First-principles data

We ran r²SCAN on AgBiI4 (P2/m) and found that its electronic permittivity by r2SCAN is 6.04.
When Dy$_{2}$OS$_{2}$ (P2$_{1}$/c) is calculated with r²SCAN (remark: 4f moments left out), the magnetic moment is 0.00 μB per atom.
We ran r²SCAN on intermetallic Hf$_{12}$Co$_{2}$Be$_{4}$Sn (Immm) (spin-unpolarized) and found that its volume is 18.2 Å³ per atom.
When Si: silicon with 1 Na added and 3 Si removed, in charge state −1, structure 49fe11 is calculated with PBEsol, the energy from the start is -0.73 eV.
We ran r²SCAN on thallium antimony disulfide (R$\bar{3}$m) and found that its hole mass in the heaviest direction is 0.338 mₑ, its holes' distance to the next band at their edge is 2.13 eV and its greatest mass of either carrier in any direction is 0.34 mₑ.
When calcium fluoride hydride (F$\bar{4}$3m) is calculated with r²SCAN, the rise of pressure for each kelvin at fixed volume and 300 K by r2SCAN is 3.44 MPa/K.
Experiment gives Fe2TiO5 (Cmcm) a band gap of 2.2 eV (n-type). We ran GGA-PBE on Fe2TiO5 (Cmcm) and found that its calculated band gap is 0.70 eV.
We ran r²SCAN+rVV10 on NaAs$_{4}$O$_{6}$I (P6/mmm) and found that its magnetic moment is 0.00 μB per atom.
When half-Heusler YNiSb is calculated with r²SCAN+rVV10, the density is 7.13 g/cm³, the energy above competing phases is -60 meV/atom and the cohesive energy is 5.01 eV/atom.
We ran SevenNet-0+D3(BJ) (machine-learned potential) on a sheet of WS2 (P63/mmc) (2 layers) and found that its cleavage energy is 0.52 J/m².
We ran r²SCAN+rVV10 on rubidium gold iridium bromide (Rb$_{2}$AuIrBr$_{6}$) (Fm$\bar{3}$m) and found that its magnetic moment is 0.00 μB per atom.
When potassium copper aluminum phosphide (K$_{2}$CuAlP$_{2}$) (P4$_{2}$/m) (temperature: 300, doping: 20) is calculated with r²SCAN's bands with HSE06's correction to the gap (without spin-orbit coupling), the calculated band gap of the bands used, negative for an overlap is 2.35 eV.